Simulation summary

compound & symmetry & measured & method & result \\
\hline
Be2Cd3STe4 & R3m & - & PET-OMAD-S (machine-learned potential) & frequency of the lowest Γ-point optical mode (negative values denote imaginary frequencies) 19.54 cm⁻¹ \\
MgAl2O4 spinel & - & thermal conductivity 15.1 W/(m K) (spinel, ceramic) & PBEsol & frequency of the lowest Γ-point optical mode (negative values denote imaginary frequencies) 254.3 cm⁻¹; average κL at 300 K 34.15 W m⁻¹ K⁻¹; lattice thermal conductivity (κxx + κyy + κzz)/3 at 300 K with one isotope per element 34.56 W m⁻¹ K⁻¹ \\